Compound; Space group; Theory; Remark; p-type doping limit above the VBM [eV]; n-type pinning energy below the conduction band minimum [eV]
β-Si3N4; P63/m; r²SCAN with HSE06 band edges; only lower bounds; -0.98; 0.48
cubic Ag3NbS4; P-43m; r²SCAN+rVV10 with HSE06 band edges; -; 0.20; 0.86